We ran r2SCAN+rVV10 on trigonal GeIBr in P-3m1, No. 164 (4 + 4 superlattice) and found that its cell volume per atom is 32 Å³ per atom.
We ran r2SCAN+rVV10 on monoclinic La6As2SeS3 in C2/m, No. 12 and found that its spectral reflectance R(λ) at 450 nm is 25 %, its spectral reflectance R(λ) at 550 nm is 18 %, its spectral reflectance R(λ) at 633 nm is 8 % and its spectral reflectance R(λ) at 650 nm is 7 %.
When BaPo in Fm-3m (temperature: 300, mass of: Po, mass: 90.0) is calculated with Boltzmann equation in r2SCAN, with Po's mass set to 90, the share of κ_lat due to interband phonon tunnelling at 300 K (r2SCAN, Boltzmann equation, mass substitution on one element) is 0.56 %, the relative weight of four-phonon processes in the scattering of heat-conducting phonons at 300 K after changing the mass of one atomic species (r2SCAN Boltzmann transport) is 18.8 %, the κ-weighted median phonon MFP at 300 K with mass substitution on one element (Boltzmann transport, r2SCAN meta-GGA) is 33.9 nm, the κph,a (300 K, r2SCAN BTE, modified mass for one atomic species) is 6.64 W/(m·K), the b-axis lattice thermal conductivity at 300 K (BTE, r2SCAN) with the atomic mass of one element changed is 6.64 W/(m·K) and the lattice thermal conductivity along the c axis at 300 K (BTE, r2SCAN, one element's mass modified) is 6.64 W/(m·K).
When monoclinic Ba6TeSe2S3 in C2/m, No. 12 is calculated with r2SCAN+rVV10, the barium 5p occupation number per atom is 6.0, the occupied Ba 5p band center relative to the valence band maximum is -12.16 eV, the tellurium 5s occupation number per atom is 1.8, the occupied Te 5s band center relative to the valence band maximum is -9.04 eV, the tellurium 5p occupation number per atom is 5.4 and the occupied Te 5p band center relative to the valence band maximum is -0.76 eV.
When tetragonal Y2Cu4Ge3Si in P-4m2, No. 115 is calculated with r²SCAN, the λ_dip (reflectance) is 660 nm and the reflectance at the dip is 50 %.
When cubic La6AlInC2 in Fm-3m, No. 225 is calculated with HSE06, the enthalpy of formation is -0.4 eV atom⁻¹.
When monoclinic gallium vanadate in C2/m, No. 12 is calculated with WC (remark: doubtful), the CBM effective mass is 1.79 m_e.
When tetragonal LaCeHgO2 in I4mm, No. 107 is calculated with r²SCAN, the cerium 4f occupation number per atom is 1.2, the EF-referenced center of mass of the occupied Ce 4f partial DOS is -0.73 eV, the mercury 5d occupation number per atom is 9.9, the EF-referenced center of mass of the occupied Hg 5d partial DOS is -7.66 eV, the oxygen 2p occupation number per atom is 4.7 and the EF-referenced center of mass of the occupied O 2p partial DOS is -5.09 eV.